Simulation summary

Task: estimate the HSE result for a neutral vacant lanthanum site (VLa) in lanthanum ruthenium cobalt boride (LaRuCoB$_2$) in I$\bar{4}$m2 (25-atom supercell).
Answer: DOS within ~0.4 eV of E$_F$ 0.330 states/eV per atom

Q: What does HISS give for a neutral Si vacancy (next to 4 Co, 2 Ni and 2 Si) in Co2Ni2GeSi3 in Pm (32-atom cell)?
A: The DOS within ~0.4 eV of E$_F$ is 0.189 states/eV per atom.

Q: What does HISS give for a neutral vacant sulfur site (VS) in a sheet of Ta$_2$CS$_2$ (35-atom supercell)?
A: The DOS within ~0.4 eV of E$_F$ is 0.192 states/eV per atom.

Task: estimate the vdW-DF-cx result for Rh4Ni3PtGe4 in P-43m (at 9 GPa).
Answer: DOS within ~0.4 eV of E$_F$ 0.434 states/eV per atom

Q: What does HISS give for a neutral vacant aluminum site (VAl) in intermetallic Sc$_3$CoAl$_3$Sn$_2$ in P31m (27-atom supercell)?
A: The DOS within ~0.4 eV of E$_F$ is 0.261 states/eV per atom.

Q: What does WC give for BaSrWAlO$_6$ in F$\bar{4}$3m?
A: The DOS within ~0.4 eV of E$_F$ is 0.430 states/eV per atom and the ΔE$_{mix}$ vs. Fm$\bar{3}$m Ba$_2$WAlO$_6$ and Fm$\bar{3}$m Sr$_2$WAlO$_6$ is 8.154 meV/atom.

Q: What does r²SCAN give for Mg substituting for Ca in Ca2LaAl9 in R-3m (1 in 8)?
A: The DOS within ~0.4 eV of E$_F$ is 0.411 states/eV per atom.

Q: What does GGA-PBEsol give for W$_2$CuRuIr$_2$Rh$_2$ in C222?
A: The DOS within ~0.4 eV of E$_F$ is 0.650 states/eV per atom, the modulus of rigidity (Hill average) is 167.7 GPa, the E$_{VRH}$ is 429.4 GPa, the frequency of the highest optical mode at Γ in the computed cell is 236.0 cm^-1, the ΔE$_{mix}$ vs. I$\bar{4}$m2 WCuIrRh and I$\bar{4}$m2 WRuIrRh is 16.41 meV/atom and the Voigt-Reuss-Hill Poisson ratio ν$_{VRH}$ is 0.281.

Q: What does DFT-LDA give for Co substituting for Pt in RuPt2Al4 in R-3m (1 in 8)?
A: The DOS within ~0.4 eV of E$_F$ is 0.382 states/eV per atom.

Q: What does optB88-vdW give for Ge substituting for Al in Nb4AlC2 in Cmcm (1 in 4)?
A: The DOS within ~0.4 eV of E$_F$ is 0.430 states/eV per atom.

Task: estimate the r2SCAN+rVV10+SOC result for a neutral vacant iridium site (VIr) in intermetallic Sc$_4$IrZn$_3$ in P4/mmm (32-atom supercell).
Answer: DOS within ~0.4 eV of E$_F$ 0.584 states/eV per atom

Q: What does GGA-PBEsol give for Cu$_2$CrGeSe$_4$ in Pmn2$_1$?
A: The DOS within ~0.4 eV of E$_F$ is 0.445 states/eV per atom, the spin polarization near the Fermi level is 72.06 % and the highest spin moment of any atom is 3.456 μB.

Q: What does HISS give for aluminum replacing zinc (AlZn) in intermetallic SrMgZn in P$\bar{6}$m2 (on 1 of 12 sublattice sites)?
A: The DOS within ~0.4 eV of E$_F$ is 0.621 states/eV per atom.

Q: What does r²SCAN give for MgZrRh in P4/nmm?
A: The DOS within ~0.4 eV of E$_F$ is 0.574 states/eV per atom.

Task: estimate the SG4 result for a neutral palladium-on-germanium antisite (PdGe) in strontium palladium germanide (Sr$_2$Pd$_3$Ge) in R$\bar{3}$m (24-atom supercell).
Answer: DOS within ~0.4 eV of E$_F$ 0.378 states/eV per atom

Q: What does GGA-PBEsol give for intermetallic LaAuAlGa$_2$ in Imm2?
A: The DOS within ~0.4 eV of E$_F$ is 0.279 states/eV per atom.